Simulation summary

Cu₂Al [I4/mmm, #139] / SOGGA11 / unit cell volume (Z = 2) 80.59 Å³ / volume per atom 13.43 Å³
CsCu2I3 [Cmcm] / PBEsol / cell volume 803.5 Å³ / number of formula units Z 4
CaMnZn [P4/nmm, #129] / PET-OMat-S (machine-learned potential) / unit cell volume (6 atoms) 129.3 Å³
Sn₂(BF₄)F₃ [P31m, #157] / rev-vdW-DF2 / volume of the unit cell 155.8 Å³ / number of atoms in the cell 10